Simulation summary

Within SevenNet-0 (machine-learned potential), LuTaO4 (P21/c) is found to have a cell volume V (24 atoms) of 300.3 Å³.
Ru2CaSrO6 (I-42m, tetragonal) was studied in MACE-MPA-0 (machine-learned potential), where its conventional cell volume equals 243.9 Å³, its number of formula units Z equals 2 and its volume per atom equals 12.19 Å³.
Mo5N6 (P63/mcm) was studied in DFT (r2SCAN), where its unit-cell volume (22 atoms) equals 229.5 Å³.
Within MACE-MPA-0 (machine-learned potential), RbIBr2 (rubidium dibromoiodate) (P6_3/mmc, hexagonal) is found to have a volume of the conventional unit cell (8 atoms) of 447.4 Å³.